Formula, Symmetry, Method, Result
WMo2S6, P3m1, PET-OMAD-S+D3(BJ) (machine-learned potential), unit cell volume 146.4 Å³; number of formula units Z 1
cubic CrNi, Pm-3m, r²SCAN, unit cell volume 24.62 Å³; number of formula units Z 1
orthorhombic NaCoSe, Pmma, r²SCAN, unit cell volume 220.9 Å³; number of atoms in the cell 12
orthorhombic Mo7B2, Pmmm, r²SCAN, volume of the conventional unit cell (Z = 1) 122.3 Å³